With PBEsol+DMFT, we obtain for Ta2Co (I4/mcm) a linear specific heat coefficient γ of 5.739 mJ/(mol K²).

Calculations on Nb4CoGe (No. 124) with r2SCAN yield a hull distance of 34 meV/atom, an energy of cohesion of 5.99 eV/atom, a total DOS at the Fermi energy of 0.81 per eV per atom, a γ_band of 11.52 mJ/(mol K²) and a mass per unit volume of 8.53 g/cm³.

With r2SCAN, we obtain for Ni46Ti54 amorphous alloy (remark: a learned potential made the glass; some cells are partly ordered) a phonon entropy at 300 K of 3.74 k_B per atom and a zero-point energy per atom of 34.5 meV/atom.

With PBEsol+DMFT, we obtain for PrNiO3 (R-3c) a linear specific heat coefficient γ of 12.955 mJ/(mol K²).